Crystal  Symmetry  Theory  Remark  Formation energy from the elements [eV atom⁻¹]
tetragonal MgAg2SiS4  I-42m, tetragonal  PBEsol  -  -0.66
Sr4Al5Sn  Amm2  r2SCAN  -  -0.35
monoclinic Sn3Si2Ge2C3  Cm, monoclinic  r2SCAN  -  0.48
tetragonal Pt4Zn6LiAu  I4/mmm, tetragonal  vdW-DF  doubtful: it includes the strain energy of another functional's geometry  -0.47
triclinic Mg4HfSn4GeF30  P1, triclinic  r2SCAN  -  -3.19
Zr3C  P-3m1  r2SCAN+rVV10  -  -0.49
monoclinic LaYO3  C2, monoclinic  HSE06  -  -3.60
tetragonal Sr4Ti3VO12  I4/mmm, tetragonal  r2SCAN+U  -  -3.33
orthorhombic Cd4Se3S  Pmn21, orthorhombic  HSEsol  -  -0.73
orthorhombic SrYAuSe3  Cmcm, orthorhombic  r2SCAN  -  -1.70
triclinic Sr4(BO3)2(O2)  P-1, triclinic  r2SCAN  -  -2.83
rhombohedral CaAu2Si  R-3m, rhombohedral  r2SCAN  -  -0.47